Simulation summary

PET-OMAD-S (machine-learned potential) run on NbW (I41/amd) finished: conventional cell volume (Z = 8) = 264.1 Å³
PET-OMat-S (machine-learned potential) run on Pd3Ni7 (C2/m) finished: conventional cell volume = 244.8 Å³, number of formula units Z = 2
r2SCAN run on K5AuBr4 (C2/m) finished: conventional cell volume (20 atoms) = 726.7 Å³, volume per atom = 36.34 Å³
HISS run on HfZr2AlN (Cmcm) finished: conventional cell volume = 340.9 Å³, number of atoms in the cell = 20
r2SCAN run on Zn5GeAs2S4 (P-4m2) finished: conventional cell volume (12 atoms) = 246.6 Å³, volume per atom = 20.55 Å³
r2SCAN+rVV10 run on Mg2IrAg (P4/mmm) finished: conventional cell volume = 64.28 Å³, number of formula units Z = 1
PET-OMAD-S (machine-learned potential) run on ZnO2 (I41/amd) finished: conventional cell volume (Z = 4) = 142.3 Å³
r2SCAN run on HfTiAl (P63/mmc) finished: conventional cell volume (Z = 2) = 109.9 Å³
PET-OMat-S (machine-learned potential) run on ScTiAg4 (P4/mmm) finished: conventional cell volume (6 atoms) = 108.4 Å³
SevenNet-0 (machine-learned potential) run on wurtzite mercuric selenide finished: conventional cell volume = 123.6 Å³, number of atoms in the cell = 4, volume per atom = 30.89 Å³
PBE run on Pd2Cu5 (P6/mmm) finished: conventional cell volume = 91.77 Å³, number of atoms in the cell = 7
r2SCAN+rVV10 run on Ni3InN (Pm-3m) finished: conventional cell volume = 55.95 Å³, number of formula units Z = 1
LDA run on ZnRh2NiC (P4/mmm) finished: conventional cell volume = 57.87 Å³, number of atoms in the cell = 5
rev-vdW-DF2 run on CuPH4 (Cmmm) finished: conventional cell volume (Z = 2) = 98.34 Å³
r2SCAN+rVV10 run on alpha-Ti (P63/mmc) finished: conventional cell volume (2 atoms) = 34.31 Å³
PET-OMat-S (machine-learned potential) run on Co3SiTe4 (I-42m) finished: conventional cell volume (Z = 2) = 401.7 Å³
HSEsol run on Sr2ZnO2Br2 (P-3m1) finished: conventional cell volume (Z = 1) = 182.3 Å³
PET-OMat-S+D3(BJ) (machine-learned potential) run on Cs2TiF6 (P-3m1) finished: conventional cell volume (Z = 1) = 169.6 Å³
r2SCAN run on BaSrHf2O6 (P4/mmm) finished: conventional cell volume = 141.4 Å³, number of atoms in the cell = 10
r2SCAN run on BaMg(OH)4 (P4/nmm) finished: conventional cell volume (Z = 2) = 276.8 Å³
PBE run on thallous chromate (Fddd) finished: conventional cell volume = 1129 Å³, number of formula units Z = 8, volume per atom = 20.16 Å³
rev-vdW-DF2 run on BaSr2CaSe4 (P2/m) finished: conventional cell volume = 251.2 Å³, number of atoms in the cell = 8, volume per atom = 31.41 Å³
r2SCAN run on lithium tellurate (C2/m) finished: conventional cell volume (Z = 2) = 154.7 Å³
PBE run on TiSnO4 (I-4m2) finished: conventional cell volume = 156.5 Å³, number of atoms in the cell = 12
r2SCAN run on HfTaC2 (Fd-3m) finished: conventional cell volume (Z = 16) = 750.1 Å³
SevenNet-0 (machine-learned potential) run on HfZrSiGeO8 (I-4m2) finished: conventional cell volume = 278.4 Å³, number of atoms in the cell = 24
r2SCAN run on calcium dioxide (C2/c) finished: conventional cell volume = 151.8 Å³, number of formula units Z = 4
r2SCAN+rVV10 run on V2WO6 (P-31m) finished: conventional cell volume = 90.54 Å³, number of formula units Z = 1, volume per atom = 10.06 Å³
PBEsol run on yttrium orthoniobate (P2/c) finished: conventional cell volume (12 atoms) = 144.2 Å³
r2SCAN run on KBa2PbTi2Nb2O12 (P-4m2) finished: conventional cell volume = 258.0 Å³, number of formula units Z = 1, volume per atom = 12.90 Å³
r2SCAN run on Ti2MoB2 (P4/mbm) finished: conventional cell volume = 114.5 Å³, number of atoms in the cell = 10
rVV10 run on V3S2 (I4/mmm) finished: conventional cell volume = 152.2 Å³, number of atoms in the cell = 10, volume per atom = 15.22 Å³